PET-MAD-S 1.6 (machine-learned potential) predicts that LuPdSi (P63/mmc) has a frequency of the lowest Γ-point optical mode (negative values denote imaginary frequencies) of -67.56 cm⁻¹.

DFT (r2SCAN) predicts that NbS2Sn (P63/mmc) has a (1/ρ)(dρ/dT) at room temperature of 0.36 % per K, an electrical resistivity at 77 K of 6.6 uOhm cm, an electrical resistivity ρ at room temperature of a 8 nm wire oriented along the most favourable of the three axes of 38 uOhm cm, a current-weighted carrier mean free path ℓ (300 K) of 8.8 nm, a τ_Drude (300 K) of 7.9 fs and a κ_e (Wiedemann–Franz, 300 K) of 22 W/mK.

DFT (r2SCAN) gives CoIn5Sc (P4/mmm) a second-order elastic constant C11 of 140 GPa, a second-order elastic constant C12 of 44.7 GPa, a second-order elastic constant C13 of 55.8 GPa, a second-order elastic constant C33 of 133 GPa, a second-order elastic constant C44 of 33.4 GPa and a second-order elastic constant C66 of 39.8 GPa.

DFT (r2SCAN) gives LaAu8Bi3 (R3m) an ε_1 at 633 nm of -1.1 and an imaginary permittivity ε″ at 633 nm of 30.

DFT (r2SCAN) predicts that SrTiO3 (P21/m) has a mean vibrational wavenumber of the Sr sublattice of 139 cm⁻¹, a mean vibrational wavenumber of the Ti sublattice of 361 cm⁻¹ and a mean vibrational wavenumber of the O sublattice of 413 cm⁻¹.

DFT (r2SCAN) predicts that LaPt4Sn2Y (P-6m2) has a plasma energy ħω_p of 4.75 eV, a √⟨v_F²⟩ of 6.27 ×10⁵ m/s, a bulk resistivity × electron mean free path of 14.5 ×10⁻¹⁶ Ω m², a min. plasma freq. of 3.20 eV, a maximum Drude plasma frequency of 5.36 eV and a ρλ along the most favorable axis of 11.8 ×10⁻¹⁶ Ω m².

r2SCAN+rVV10 predicts that C5H12BaCl2O11P2 (C2/m) has an average QTAIM charge of Ba of 1.73 e, an average QTAIM charge of H of 0.35 e, an average QTAIM charge of C of 0.47 e, an average QTAIM charge of P of 3.63 e, an average QTAIM charge of O of -1.37 e and an average QTAIM charge of Cl of -0.21 e.

r2SCAN+rVV10 predicts that Pt2S6V (P-1) (remark: without LO-TO splitting) has a highest phonon wavenumber at q = 0 (without LO–TO splitting) of 405 cm⁻¹.